hybrid DFT (HSE06) gives AcGaO₃ (R-3c) a magnetic moment of 0.00 μB per formula unit.

DFT (r2SCAN) gives CHfNV (P4/mmm) (remark: doubtful; another spin order may be lower) a magnetic moment of 1.60 μB per formula unit.

DFT (r2SCAN) gives MoV₆W₃ (P2₁/m) a magnetic moment of 1.40 μB per formula unit.

DFT (r2SCAN) gives CuNi₃Pd₂ (C2/m) a magnetic moment of 2.71 μB per formula unit.

DFT-LDA predicts that Co₂FeMn (P4/mmm) has a magnetic moment of 8.95 μB per formula unit.

PBEsol+SOC predicts that BrI₅MnRb₂ (I4mm) (remark: another spin order may be lower) has a magnetic moment of 3.16 μB per formula unit.

r2SCAN+rVV10 predicts that Ba₃PbSe₄ (Pm-3m) has a magnetic moment of 0.00 μB per formula unit.

DFT (r2SCAN) predicts that B₄CrU (Pbam) has a magnetic moment of 0.00 μB per formula unit.

optB86b-vdW predicts that PbGeSe2 (Pmc21) has a magnetic moment of 0.00 μB per formula unit.

HSE12 predicts that Al₃CoGa₂Nb₃ (P-62m) (remark: doubtful: the cell isn't fully relaxed; another spin order may be lower) has a magnetic moment of 1.30 μB per formula unit.

DFT (r2SCAN) gives Fe₂NiPd₈ (C2/m) (remark: another spin order may be lower) a magnetic moment of 10.05 μB per formula unit.

PBE+U predicts that NaCoTi2O6 (P4mm) (remark: another spin order may be lower) has a magnetic moment of 2.0 μB per formula unit.